[r2SCAN with HSE06 band edges] CuAlTeSe [Cc], Te on Se's site, in the growth that favours it most: charge-state 0 formation energy (EF at the VB maximum) = 0.06 eV, charge-state -1 formation energy (EF at the VB maximum) = 2.72 eV, charge-state -2 formation energy (EF at the VB maximum) = 4.61 eV
[r2SCAN+rVV10] Sb4Y3Zr [Cmmm, no. 65]: occupied Sb 5p band centre relative to EF = -2.90 eV
[r2SCAN meta-GGA] ordered LaCu2Ga0.5Al0.5 [P-3m1, no. 164]: absolute value of the nuclear quadrupole coupling constant of gallium = 17.0 MHz, max. NQR freq. (Ga) = 8.48 MHz, Vzz(Al) = 1.87 ×10²¹ V/m², EFG asymmetry parameter η at the Al site = 0.00, absolute value of the nuclear quadrupole coupling constant of aluminum = 6.64 MHz, max. NQR freq. (Al) = 1.99 MHz
[r2SCAN meta-GGA] V2GeN [P63/mmc], on the lattice of Ti2GeN: electronic DOS in a window of about ±0.2 eV centered on the Fermi energy = 0.977 states/eV per atom